Calculated properties

Q: What does r2SCAN give for ScGe3O6H3 (R3m, rhombohedral) (at 1.5 GPa)?
A: The lattice parameter along the a axis is 11.23 Å, the unit-cell edge length c is 4.706 Å, the mass per unit volume is 3.506 g/cm3, the average nearest-neighbour interatomic distance is 1.404 Å, the minimum distance from Sc to its nearest neighbors is 2.012 Å and the distance from scandium to the furthest atom in its first coordination sphere is 2.253 Å.

Task: estimate the HSE06 result for the point defect Mg(Cu) in stannite copper cadmium tin sulfide.
Answer: (+1/0) donor level above the valence band 1.17 eV and donor ionization energy (+1/0) 0.01 eV

Q: What does r2SCAN give for Bi4Al3In (P3m1, trigonal)?
A: The arithmetic mean of the Voigt and Reuss shear moduli is 21.96 GPa, the VRH-averaged elastic modulus E is 56.09 GPa, the single-crystal elastic constant C11 is 73.30 GPa, the single-crystal elastic constant C12 is 30.05 GPa, the single-crystal elastic constant C13 is 20.48 GPa and the single-crystal elastic constant C33 is 89.41 GPa.

Task: estimate the CAM-B3LYP result for CsSbS2 (P21/c) (on the r2SCAN+rVV10 structure).
Answer: calculated smallest direct gap 5.40 eV